Simulation summary

compound & symmetry & system & functional & remark & result \\
\hline
Ti$_3$TaCo$_4$ & P4/mmm & - & optPBE-vdW & - & density of electronic states g(E) within roughly 0.2 eV on either side of the Fermi level 1.186 states/eV per atom \\
Ta2Nb3V & R-3m & - & DFT (PBEsol) & - & wavenumber of the lowest-lying optical phonon at the Brillouin zone centre (negative if imaginary) 130.3 cm-1 \\
K$_2$CoSe$_2$ & Ibam & - & r2SCAN+rVV10 and HSE06 & - & ε$_s$ 7 \\
Gd$_2$Hf$_2$O$_7$ (gadolinium hafnate) & Fd$\bar{3}$m & - & r2SCAN meta-GGA & - & Gd spin moment magnitude (with SOC) 6.83 μ_B \\
Ba$_3$Ge$_6$O$_9$N$_4$ & P3 & - & r2SCAN meta-GGA & - & m* of holes parallel to the (001) plane 11 m_0; hole eff. mass (c direction) 14 m_0 \\
amorphous Te$_{60}$Ge$_{23}$Se$_{17}$ & - & - & r2SCAN with HSE06's shift & a learned potential made the glass; this method failed a lab check: Tauc gap, between like materials & computed Tauc gap 0.769 eV \\
Sr2ZnAl & Amm2 & - & r2SCAN meta-GGA & - & lightness in the CIE L*a*b* color space 72; CIELAB red-green coordinate a* 10; b* -7; CIELAB chroma 12 \\
GeO$_2$ (10$\bar{1}$1) [P3$_1$21]/HfGeO$_4$ (001) [I4$_1$/a] & - & - & r2SCAN+rVV10 & - & minimum atom–atom distance between film and substrate 1.84 Å \\
inverse trirutile Cr$_2$TeO$_6$ & - & (001) slab, 18.3 Å thick film & r2SCAN meta-GGA & - & largest local spin magnetic moment μ$_{spin}$ 2.572 μ_B \\
lanthanum tungsten chromium carbide La2WCrC3 & Cm & - & r2SCAN meta-GGA & - & ω$_p$ 1.96 eV; root-mean-square Fermi velocity 2.26 ×10⁵ m/s; product of electrical resistivity ρ and carrier mean free path λ 31.2 ×10⁻¹⁶ Ω m²; min. plasma freq. 1.50 eV; plasma frequency along the direction where it is highest 2.42 eV; electrical resistivity times electron mean free path (ρ·λ) for transport along the best axis 21.1 ×10⁻¹⁶ Ω m² \\
BaSrAs$_2$ & P$\bar{6}$2m & positive charge carriers (holes) & HSE06 + SOC & - & maximum power factor divided by relaxation time at 300 K 3.5 ×10¹⁰ W/(m K² s); maximum power factor divided by relaxation time at 600 K 10 ×10¹⁰ W/(m K² s); maximum power factor divided by relaxation time at 900 K 16 ×10¹⁰ W/(m K² s) \\
Cu2BeSiTe4 & I-42m & Sm on Cu's site & r2SCAN+rVV10 with HSE06 band edges & further charges may be stable; 4f levels left out & (+2/+1) double donor level above the valence band 0.23 eV; (+2/+1) double donor level below the conduction band 0.59 eV; (+1/0) donor level above the valence band 0.32 eV; (+1/0) donor level below the conduction band 0.50 eV \\
Ti$_8$C$_4$Bi & C2/m & - & r2SCAN meta-GGA & - & interband contribution to ε$_2$ at 3 eV 15; interband contribution to ε$_2$ at 5 eV 10 \\
Bi2HgSe4 & R-3m & - & r2SCAN+D4 & - & enthalpy of formation -0.4 eV per atom \\
LaNi$_2$Si$_2$ & P4/nmm & spin-orbit: if heavy & isotropic Eliashberg theory in r2SCAN & - & superconducting transition temperature from isotropic Eliashberg theory 1.5 K \\
Ta$_2$Ru$_3$Ge$_2$ & R3m & - & r2SCAN meta-GGA & - & computed E$_g$ (direct) 1.30 eV; computed band gap including spin-orbit coupling 0.48 eV \\
GaNbO$_4$ (gallium orthoniobate) & Pnc2 & CB electrons & r2SCAN + SOC & - & maximum power factor divided by relaxation time at 300 K 25 ×10¹⁰ W/(m K² s); maximum power factor divided by relaxation time at 600 K 30 ×10¹⁰ W/(m K² s); maximum power factor divided by relaxation time at 900 K 28 ×10¹⁰ W/(m K² s) \\
ZrAgZn2 & P4/mmm & - & DFT (PBEsol) & without LO-TO splitting & highest phonon wavenumber at q = 0 (without LO–TO splitting) 207 cm-1 \\
Ni$_9$GaSb$_2$ & P4/mmm & - & r2SCAN meta-GGA & - & enthalpy of formation -0.2 eV per atom \\
zircon-type scandium(III) phosphate & I4$_1$/amd & - & TASK & - & computed direct–fundamental bandgap difference (TASK) 0.19 eV \\
Ni$_4$AgAl$_5$ & P4/mmm & - & r2SCAN meta-GGA & - & shear elastic modulus 71.5 GPa; modulus of elasticity 186 GPa; lateral contraction ratio ν 0.30; ρ 6.29 g/cm³; bulk modulus −V(∂P/∂V) 154 GPa; universal anisotropy 1.3 \\
perovskite LuGaO$_3$ & - & (100) slab, 8.3 Å thick film & DFT (PBEsol) & - & surface energy σ 1.4 J/m2 \\
MnFe$_7$ & I4/mmm & - & r2SCAN meta-GGA & - & reflectance dip wavelength 460 nm; reflectivity at the dip 46 % \\
Tl$_2$CoCl$_2$F$_2$ & C2/m & - & r2SCAN+U+rVV10 & - & Co spin moment magnitude (with SOC) 2.55 μ_B \\
PNF2 & Cmc21 & interstitial H, in the growth that favours it most & r2SCAN+rVV10 with HSE06 band edges & - & energy of defect formation with the Fermi level at the gap centre 2.07 eV \\
Cs3SbS4·H2O & P21/c & - & r2SCAN+rVV10 & - & second-order elastic constant C$_{46}$ -1.5 GPa \\
Na$_2$CuPt$_2$O$_6$ & C2/m & - & r2SCAN shifted to the HSE06 gap & - & long-wavelength limit of the optical refractive index n$_∞$ 2.13; ion-clamped dielectric constant 4.52; refractive index n (λ = 589 nm) 2.19; birefringence in the long-wavelength limit 0.308; birefringence Δn at 589 nm 0.349; Abbe's number 25 \\
LiCrGe$_2$O$_6$ pyroxene & - & - & r2SCAN+U & - & electron DOS mass m$_{de}$ 2.9 m_0; conduction-band effective DOS at 300 K 1.2e+20 per cm³; energy separation to the next conduction band of the same spin 0.00 eV; spin splitting between the conduction band edges 0.31 eV; effective mass (holes) 7.8 m_0; m*$_{DOS}$,h 5.9 m_0 \\
Nb9O21(AsO4) & C2 & - & r2SCAN shifted to the HSE06 gap & - & direct absorption onset at α = 1 μm⁻¹ 4.27 eV; computed absorption edge offset above E$_g$ 0.54 eV; direct absorption onset at α = 10 μm⁻¹ 4.61 eV; optical absorption coefficient for vertical transitions at a wavelength of 589 nm 0.00 per μm; ideal solar conversion efficiency of a 0.5 micron thick PV cell without phonon-assisted absorption 0.0 % \\
CsSmSe$_2$ & R$\bar{3}$m & - & r2SCAN+rVV10 & - & energy spacing of the two uppermost valence bands 0.00 eV \\
La2SiO3S2 & I4/m & - & r2SCAN+U ΔSCF, scaled to measurement & - & estimated lowest 4f→5d absorption energy of Ce³⁺ 2.98 eV \\
SnB$_2$S$_4$ & P2$_1$/c & (110) slab, top layer SnB, then SnS, from the bulk band edges & HSE06 hybrid DFT & - & VBM depth below vacuum 5.6 eV \\